Simulation summary

r2SCAN predicts that WRu3 (Pm-3m, No. 221) has a C_abs/V of a small sphere in water (400–700 nm) of 7.4 μm²/μm³ and a C_abs/V of a small sphere in water (700–1350 nm) of 2.6 μm²/μm³.

r2SCAN predicts that Ta5W4Cr (P4/mmm, No. 123) has a C_abs/V of a small sphere in water (400–700 nm) of 13 μm²/μm³ and a C_abs/V of a small sphere in water (700–1350 nm) of 5.0 μm²/μm³.